DFT results

NpSi in Cmcm, (021) surface, ending in Np over Si by r2SCAN meta-GGA → E_vac − EF 2.7 eV
ThIr in Cmcm, (010) slab by r2SCAN meta-GGA → E_vac − EF 3.9 eV